| crystal | space group | functional | result |
|---|---|---|---|
| Y6Ru5Zn | Cmmm | DFT-r2SCAN | ΔE_hull 5 meV/atom; cohesive energy 5.15 eV atom⁻¹; total DOS at the Fermi energy 0.49 per eV per atom; unenhanced Sommerfeld coefficient γ 14.0 mJ/(mol K²); volumetric mass density 7.67 g cm⁻³ |
| HfIrPt | Cmcm | DFT-r2SCAN | ΔE_hull 80 meV/atom; cohesive energy 7.36 eV atom⁻¹; total DOS at the Fermi energy 0.59 per eV per atom; unenhanced Sommerfeld coefficient γ 4.14 mJ/(mol K²); volumetric mass density 19.13 g cm⁻³; formation energy with SOC -0.959 eV atom⁻¹ |